intermetallic Sr3Au2In7 (#166); r2SCAN meta-GGA; unscreened plasma energy of free electrons: 4.97 eV; least unscreened plasma energy over polarisations: 4.22 eV; lowest plasmon: 10.89 eV; plasmonic quality −ε1/ε2 at 633 nm: 0.85; sunlight absorbed by an opaque piece: 30 %; daylight through a 10 nm film: 28 %